| Crystal | Space group | Theory | Remark | Result |
|---|---|---|---|---|
| monoclinic Ti<sub>2</sub>SeS<sub>2</sub> | C2/c, no. 15 | HSE06+D3 | - | net moment per formula unit 0.5 μB |
| monoclinic GeRuTeO<sub>7</sub> | C2, no. 5 | r2SCAN+rVV10 | - | M<sub>tot</sub> 0.00 μB per formula unit |
| Gd2Ti2O5Te2 | I4/mmm | PBE+U | other calculations of this phase find no net moment | total magnetic moment 14.13 μB/formula unit |
| beta-tungsten oxide (W<sub>10</sub>O<sub>29</sub>) | - | revPBE | - | magnetic moment 0.00 μB per formula unit |